First-principles data

formula	space group	case	method	remark	result
monoclinic double perovskite Sr$_2$CaMoO$_6$	-	thulium on the calcium site	r2SCAN with HSE06 band edges	further charges may be stable; Its formation energy is below zero at every Fermi level, so either the crystal takes up this defect in bulk, or a competing phase that would limit it isn't listed; 4f levels left out	(+/0) level relative to the valence band maximum 3.18 eV; (+/0) level's depth below the conduction band minimum 0.60 eV
AgGeSiP$_3$	Cm, monoclinic	silver vacancy	r2SCAN with HSE06 band edges	-	(0/-) level relative to the valence band maximum 0.04 eV; (0/-) level's depth below the conduction band minimum 0.27 eV